Within r²SCAN, Hf₈C₃N₂ (R-3m, No. 166) is found to have a width of the photon-energy interval showing hyperbolic behaviour of 0.00 eV, a C* of 10, a lightness index L* of 76.2, a CIELAB red–green component of -4, a yellowness (b*) of 9 and a minimum plasma energy over polarizations of 3.01 eV. Within r²SCAN+rVV10, SiTe2 (I-42d) is found to have a stiffness coefficient c11 of 40.0 GPa, a stiffness coefficient c12 of -0.7 GPa, a stiffness coefficient c13 of 20.8 GPa, a stiffness coefficient c33 of 30.6 GPa, a stiffness coefficient c44 of 24.1 GPa and a stiffness coefficient c66 of 8.2 GPa. Ca₃Y₂GeS₄ (Cm, No. 8) was studied in r²SCAN, where its incompressibility equals 65 GPa. Rb₂NaHgCl₅ (rubidium sodium mercury chloride) (Cmc2₁, No. 36) was studied in r²SCAN+rVV10, where its first-neighbor distance r(Hg–Cl) equals 2.54 Å, its first-neighbor distance r(Na–Cl) equals 2.57 Å and its first-neighbor distance r(Rb–Cl) equals 3.16 Å. Within r²SCAN, Li6Sr3Ta2O11 (Pmma) is found to have an a-axis hole effective mass of 1.3 mₑ and a hole effective mass along the c axis of 4.8 mₑ. Zr6CrAs2 (P-62m) (at 15 GPa) was studied in MS-PBEl, where its density of states N(E) averaged over approximately EF ± 0.2 eV equals 0.691 states/eV per atom. Mn₂Ir₆B (manganese iridium boride) (Fm-3m, No. 225) was studied in r²SCAN + SOC, where its μ_orb of Ir (spins ∥ c) equals -0.043 μB and its Ir orbital moment for magnetization along the a axis equals -0.038 μB. Within r²SCAN, Ce₃Zn₁₁ intermetallic (Immm, No. 71) is found to have a ΔE_hull of 7 meV atom⁻¹, an E_coh of 2.33 eV atom⁻¹ and a D_calc of 7.31 g/cc.